Computed values

B2 MgAg in Pm-3m, spin-orbit: if heavy by r²SCAN -> resistivity at 300 K of a square wire 8 nm wide in r2SCAN, with any correction for spin-orbit coupling 12.9 μΩ cm
Ge2 In1 Pd8 in #71 by r²SCAN -> resistivity at 300 K of a square wire 8 nm wide in r2SCAN, with any correction for spin-orbit coupling 21.5 μΩ cm, Drude lifetime of the electrons at 300 K in r2SCAN, with any correction for spin-orbit coupling 17.6 fs, phonon-limited resistivity at 77 K by Ziman's formula in r2SCAN, with any correction for spin-orbit coupling 2.20 μΩ cm, plasma energy in r2SCAN, with any correction for spin-orbit coupling 4.94 eV, rise of the phonon-limited resistivity with temperature at 300 K in r2SCAN, with any correction for spin-orbit coupling 0.349 % per K, ratio of the highest to the lowest resistivity by direction in r2SCAN, with any correction for spin-orbit coupling 1.62